DFT results

Calculations on LiCa4TaNb2O12 (I4/mmm) with DFT-r2SCAN yield a mean electron effective mass of 0.77 electron masses.

With DFT-r2SCAN, we obtain for MnPd2In (Fm-3m) a lowest optical phonon at the zone centre (negative if imaginary) of 112.7 cm⁻¹.

Calculations on LaSc2In3 (P4/mmm, #123) with DFT-r2SCAN yield a unscreened plasma energy of free electrons of 2.98 eV, a least unscreened plasma energy over polarisations of 1.82 eV, a lowest plasmon of 12.14 eV, a plasmonic quality −ε1/ε2 at 633 nm of 0.11, a sunlight absorbed by an opaque piece of 41 % and a daylight through a 10 nm film of 23 %.

With DFT-r2SCAN, we obtain for LaInGe2 (P4/mmm, #123) a plasma frequency of 7.07 eV, a rms Fermi velocity of 9.97 ×10⁵ m/s, a resistivity times mean free path of 10.4 ×10⁻¹⁶ Ω m², a lowest plasma frequency of 6.69 eV, a highest plasma frequency of 7.26 eV and a resistivity times mean free path along best axis of 9.87 ×10⁻¹⁶ Ω m².

With r²SCAN with HSE06 band edges, we obtain for the point defect Br_Se in GeIrSe (P2_1, #4) (at (0.34, 0.26, 0.94), Wyckoff 2a) a zero phonon line (hole capture at charge 0) of 0.76 eV, a relaxation energy (hole capture at charge 0) of 0.18 eV, a mean phonon energy (hole capture at charge 0) of 24 meV, a lower bound on the Huang Rhys factor (hole capture at charge 0) of 7.7, a classical barrier to nonradiative capture (hole capture at charge 0) of 0.45 eV and an emission peak if radiative (hole capture at charge 0) of 0.58 eV.

With r²SCAN with HSE06's shift, we obtain for glassy Ga2O3-SnO2 (36.1 mol% SnO2, balance Ga2O3) (remark: a learned potential made the glass) a refractive index at 633 nm of 1.939.

Calculations on the point defect F_O in tungsten oxytetrafluoride (I4, #79) (in the growth limit that most favours this defect) with r²SCAN+rVV10 with HSE06 band edges (remark: further charges may be stable; Its formation energy is below zero at every Fermi level, so either the crystal takes up this defect in bulk, or a competing phase that would limit it isn't listed) yield a formation energy with Fermi level at valence band top (charge +1) of -4.00 eV and a formation energy with Fermi level at valence band top (charge 0) of -0.54 eV.

With PET-OMAD-S (machine-learned potential), we obtain for Cd4SSe3 (P3m1) a mean lattice thermal conductivity at 300 K of 6.379 W/(m K), a lattice thermal conductivity across the c axis at 300 K of 6.429 W/(m K), a lattice thermal conductivity along the c axis at 300 K of 6.278 W/(m K) and a mean lattice thermal conductivity at 300 K with a single isotope of each element of 6.529 W/(m K).

Calculations on BaSc2O2 (I4/mmm, #139) with BLYP yield a lowest optical phonon at the zone centre (negative if imaginary) of 44.15 cm⁻¹.

Calculations on Ge vacancy in Ge(SeO3)2 (P21/c) with DFT-HSE06 yield a transition level above valence band (-2/-4) of 3.36 eV and a transition level below conduction band (-2/-4) of 2.47 eV.

Calculations on RhBr3 (C2/m) (at 600 K) with r²SCAN+rVV10 yield a frequency below which heat is carried (50%) of 40 cm-1 and a frequency below which heat is carried (90%) of 103 cm-1.

With DFT-r2SCAN, we obtain for Sr3Al2ZrO8 (P-3m1, #164) a volume of 14 Å³ per atom.

Calculations on MgGa2TiO6 (R3, #146) with r²SCAN shifted to the HSE06 gap yield a refractive index at long wavelengths of 2.01, an electronic permittivity of 4.04, a refractive index at 589 nm of 2.05, a birefringence at long wavelengths of 0.058, a birefringence at 589 nm of 0.064 and a Abbe number of 33.

With DFT-r2SCAN, we obtain for a (001) slab of tetragonal strontium magnesium tungstate (Sr2O2-terminated, with MgWO4 beneath and, on the other side, MgWO4-terminated, with Sr2O2 beneath) a mean surface energy of 1.33 J/m², a filled surface states above valence top of 0.83 eV and a mean tensile surface stress averaged over directions of 1.7 N/m.

Calculations on RbZnScBr6 (P312, #149) with DFT-HSE06 yield a volume of 35 Å³ per atom.

Calculations on ErAlH6 (R-3m, #166) with SevenNet-l3i5 (machine-learned potential) yield a shear modulus (Hill average) of 37.40 GPa, a Young's modulus (Hill average) of 95.14 GPa, an elastic constant C11 of 106.8 GPa, an elastic constant C12 of 46.99 GPa, an elastic constant C13 of 25.79 GPa and an elastic constant C33 of 237.9 GPa.